r2SCAN run on cubic O3Tl2 finished: total spin moment per formula unit = 0.00 μB
r2SCAN run on CrCsF6V (Imma) finished: net magnetic moment = 6.00 μB/formula unit
r2SCAN run on AsCsZn (P63/mmc) finished: magnetic moment = 0.00 μB/formula unit
r2SCAN run on NiAs-type MgSe finished: magnetic moment per formula unit = 0.00 μB
PBE run on O2Ti (P6222) finished: total spin moment = 0.00 μB per formula unit
PBEsol run on Ba4CuF12Ni (C2/m) (remark: doubtful; another spin order may be lower) finished: total magnetic moment = 1.00 μB per formula unit
HSEsol run on Cu8Mn (I4/mmm) (remark: not the ground state) finished: magnetic moment per formula unit = 4.49 μB
r2SCAN run on Sc2MgCu3 (P-3m1) finished: total spin moment = 0.00 μB/formula unit
r2SCAN run on K3ErV2O8 (P-3m1) (remark: other calculations of this phase find no net moment) finished: total magnetic moment = 3.00 μB per formula unit
PBEsol run on Fe3MnTe4 (P-42m) finished: total magnetic moment = 0.35 μB per formula unit
r2SCAN run on F10GeHg3Ti (P21) finished: total spin moment per formula unit = 0.00 μB
r2SCAN run on Mn2FeIr5B2 (P4/mbm) finished: net moment = 0.00 μB per formula unit
r²SCAN+rVV10 run on Rb2HgU3S8 (Cm) finished: magnetic moment per formula unit = 4.00 μB
PBEsol run on Co5Ga4Mn (P4/mmm) finished: magnetic moment = 4.67 μB/formula unit
PBEsol run on CN2Nb2V (P-3m1) finished: magnetic moment = 0.00 μB/formula unit
r2SCAN run on Ca3Fe2O8Ti (P21) finished: net magnetic moment = 0.00 μB per formula unit
r²SCAN+rVV10 run on NdRb2ScSe4 (R3m) (remark: 4f moments left out) finished: net magnetic moment per formula unit = 0.00 μB
r2SCAN run on Ba2IrO4 (I41/acd) finished: magnetic moment = 0.95 μB per formula unit
r2SCAN run on Ac4BaNiS4 (Cmcm) finished: net magnetic moment per formula unit = 0.00 μB
HSE06+D3 run on C30H10O2N10S12 (P-1) finished: net moment per formula unit = 0.00 μB
PBEsol run on GdRbO2 (R-3m) (remark: other calculations of this phase find no net moment) finished: net magnetic moment per formula unit = 7.0 μB
r²SCAN+U run on Li2O6Ti3 (Cmc21) (remark: the magnetic order is undecided) finished: total spin moment = 2.00 μB/formula unit
PBEsol run on Mo2Co3Ni (P-6m2) (remark: doubtful; another spin order may be lower) finished: magnetic moment = 1.78 μB per formula unit
PBE run on B2Fe2PdPt (Fmm2) (remark: another spin order may be lower) finished: net magnetic moment = 4.80 μB per formula unit